DFT results

r²SCAN run on BaGeO3 (P212121) finished: orientationally averaged static dielectric constant ε(0) = 11.1, average polar optical phonon (POP) energy = 41 meV, average phonon energy = 41 meV
r²SCAN run on In7AlP8 (F-43m) finished: orientationally averaged static dielectric constant ε(0) = 12.0, average polar optical phonon (POP) energy = 43 meV, average phonon energy = 27 meV